r2SCAN with HSE06 band edges gives Ni on the Mg site in melilite-type Ba2MgGe2O7 an emission bandwidth at 300 K for electron capture by a center of charge +1 of 0.73 eV.
r2SCAN with HSE06 band edges predicts that Ta on Zn's site in Zn2TaN3 (Cmc21) has a full width at half maximum of the emission band at 300 K for hole capture at charge +2 of 0.55 eV.